Simulation summary

Calculations on Cd2HgZnS4 (P3m1) with PBEsol yield a volume of the conventional unit cell of 187.4 Å³ and a number of formula units Z of 1.